Calculated properties

Crystal, Space group, Case, Functional, Maximum phase-matched d_eff at 1064 nm [pm/V], Phase-matched figure of merit d_eff²/n³ at 1064 nm [pm²/V²], d_powder(1064 nm) [pm/V], "max. d_SHG (all polarizations parallel, λ = 1064 nm) [pm/V]"
tetragonal PbTiO3, "P4mm, No. 99", wavelength: 1064, "at 1064 nm, r2SCAN carried to HSE06's gap by Miller's rule", 0.00, 0.00, 15.74, 18.54